DFT results

According to r2SCAN+rVV10, the (0 0 1) surface plane of BaBi2S4 [Cmcm] (top layer BaS, then S and, on the other side, top layer S, then Bi) has an averaged surface energy E_surf of 0.49 J/m2 and a directionally averaged mean tensile surface stress f of -0.4 N/m.